GeInLa in P3m1 | r2SCAN meta-GGA | energy above hull: 19 meV/atom | cohesive energy: 4.14 eV/atom | states at Fermi level: 0.15 per eV per atom | unenhanced Sommerfeld coefficient: 1.05 mJ/(mol K²) | density: 6.62 g/cm³
AuFe$_2$Ni$_6$ in C2/m | r2SCAN meta-GGA | energy above hull: 93 meV/atom | cohesive energy: 4.54 eV/atom | states at Fermi level: 0.75 per eV per atom | unenhanced Sommerfeld coefficient: 15.84 mJ/(mol K²) | density: 10.48 g/cm³ | formation energy with spin-orbit coupling: -0.031 eV/atom
AgLa$_5$ in P4/mmm | r2SCAN meta-GGA | cohesive energy: 3.86 eV/atom | states at Fermi level: 1.29 per eV per atom | unenhanced Sommerfeld coefficient: 18.18 mJ/(mol K²) | density: 6.36 g/cm³
Ti6IrAl in Amm2 | r2SCAN meta-GGA | energy above hull: 61 meV/atom | cohesive energy: 5.25 eV/atom | states at Fermi level: 0.52 per eV per atom | unenhanced Sommerfeld coefficient: 9.76 mJ/(mol K²) | density: 6.46 g/cm³ | formation energy with spin-orbit coupling: -0.396 eV/atom
AsGaO$_6$Sn in P$\bar{3}$1c | r2SCAN meta-GGA | isochoric heat capacity (50 K): 13.5 J/(mol K) | isochoric heat capacity (100 K): 48.6 J/(mol K) | isochoric heat capacity (200 K): 115.2 J/(mol K) | isochoric heat capacity (298 K): 157.5 J/(mol K) | isochoric heat capacity (600 K): 203.4 J/(mol K) | isochoric heat capacity (1000 K): 216.0 J/(mol K)
AuClTe$_2$ in Cmcm | r2SCAN+rVV10 | energy above hull: 0.0 meV/atom | cohesive energy: 2.88 eV/atom | states at Fermi level: 0.06 per eV per atom | unenhanced Sommerfeld coefficient: 0.52 mJ/(mol K²) | density: 7.59 g/cm³ | formation energy with spin-orbit coupling: -0.344 eV/atom
CoGeTi in P$\bar{6}$2m, +1.2% (0001) biaxial strain | PBEsol+DMFT | electronic heat capacity coefficient γ: 8.601 mJ/(mol K²)
a-Cu$_{17}$Ni$_{75}$Si$_8$ | r2SCAN meta-GGA (remark: a learned potential made the glass; some cells are partly ordered) | vibrational entropy at 300 K: 3.58 k_B per atom | zero-point energy: 37.5 meV/atom
Ba$_2$S$_4$Sn in P2$_1$/c | r2SCAN, harmonic, at constant volume | harmonic heat capacity at 298 K by r2SCAN: 163.1 J/(mol K)
AlCo$_2$Nb$_2$ in P4/mbm | r2SCAN meta-GGA | energy above hull: 154 meV/atom | cohesive energy: 5.39 eV/atom | states at Fermi level: 0.48 per eV per atom | unenhanced Sommerfeld coefficient: 5.70 mJ/(mol K²) | density: 7.57 g/cm³
GaRu$_2$Sc$_2$ in P4/mbm | r2SCAN meta-GGA | energy above hull: 75 meV/atom | cohesive energy: 5.25 eV/atom | states at Fermi level: 0.37 per eV per atom | unenhanced Sommerfeld coefficient: 4.30 mJ/(mol K²) | density: 6.99 g/cm³
Fe$_3$ORh in Pm$\bar{3}$m | r2SCAN meta-GGA | energy above hull: 392 meV/atom | cohesive energy: 4.76 eV/atom | states at Fermi level: 0.82 per eV per atom | unenhanced Sommerfeld coefficient: 9.65 mJ/(mol K²) | density: 8.14 g/cm³
CoGaZr in P$\bar{6}$2m | r2SCAN meta-GGA | isochoric heat capacity (50 K): 16.5 J/(mol K) | isochoric heat capacity (100 K): 45.6 J/(mol K) | isochoric heat capacity (200 K): 65.4 J/(mol K) | isochoric heat capacity (298 K): 70.2 J/(mol K) | isochoric heat capacity (600 K): 73.8 J/(mol K) | isochoric heat capacity (1000 K): 74.4 J/(mol K)
K$_2$SSb$_2$Sc$_2$ in I4/mmm | r2SCAN+rVV10 | energy above hull: 0.0 meV/atom | cohesive energy: 3.95 eV/atom | states at Fermi level: 0.18 per eV per atom | unenhanced Sommerfeld coefficient: 2.87 mJ/(mol K²) | density: 3.51 g/cm³ | formation energy with spin-orbit coupling: -1.243 eV/atom
SrSbAsO6 in P312 | r2SCAN meta-GGA | isochoric heat capacity (50 K): 25.2 J/(mol K) | isochoric heat capacity (100 K): 63.0 J/(mol K) | isochoric heat capacity (200 K): 123.3 J/(mol K) | isochoric heat capacity (298 K): 162.0 J/(mol K) | isochoric heat capacity (600 K): 204.3 J/(mol K) | isochoric heat capacity (1000 K): 216.9 J/(mol K)
non-crystalline Zr$_{0.8}$N$_{0.2}$ | r2SCAN meta-GGA (remark: a learned potential made the glass) | vibrational entropy at 300 K: 3.76 k_B per atom | zero-point energy: 38.9 meV/atom
CoS$_4$Ti$_2$ in C2/m, (100) face, 11.0 Å thick film | PBEsol+DMFT | electronic heat capacity coefficient γ: 21.637 mJ/(mol K²)
NbNiPt in C2/c, +1.5% biaxial strain in the (001) plane | PBEsol+DMFT | electronic heat capacity coefficient γ: 6.300 mJ/(mol K²)
B$_2$FeO$_6$Sn in P$\bar{1}$ | r2SCAN+U | isochoric heat capacity (50 K): 15 J/(mol K) | isochoric heat capacity (100 K): 55 J/(mol K) | isochoric heat capacity (200 K): 118 J/(mol K) | isochoric heat capacity (298 K): 156 J/(mol K) | isochoric heat capacity (600 K): 211 J/(mol K) | isochoric heat capacity (1000 K): 233 J/(mol K)
Ni$_2$Pt in I4$_1$/amd, (001) face, 16.5 Å thick film | PBEsol+DMFT (remark: doubtful: the k-mesh, or the interpolation on it, may be too coarse) | electronic heat capacity coefficient γ: 34.83 mJ/(mol K²)
non-crystalline Ge$_5$Se$_{15}$Te$_{80}$ | r2SCAN+rVV10 (remark: a learned potential made the glass) | vibrational entropy at 300 K: 6.06 k_B per atom | zero-point energy: 17.8 meV/atom
Mn3SeS3 in I-43m | r2SCAN meta-GGA | energy above hull: 51 meV/atom | cohesive energy: 3.92 eV/atom | states at Fermi level: 0.29 per eV per atom | unenhanced Sommerfeld coefficient: 4.83 mJ/(mol K²) | density: 4.27 g/cm³
InPd$_2$ in Pnma | r2SCAN meta-GGA | energy above hull: 0.0 meV/atom | cohesive energy: 4.10 eV/atom | states at Fermi level: 0.40 per eV per atom | unenhanced Sommerfeld coefficient: 2.85 mJ/(mol K²) | density: 10.98 g/cm³
CLa$_4$Te in C2/c | r2SCAN meta-GGA | energy above hull: 66 meV/atom | cohesive energy: 4.93 eV/atom | states at Fermi level: 0.71 per eV per atom | unenhanced Sommerfeld coefficient: 9.96 mJ/(mol K²) | density: 6.17 g/cm³ | formation energy with spin-orbit coupling: -0.655 eV/atom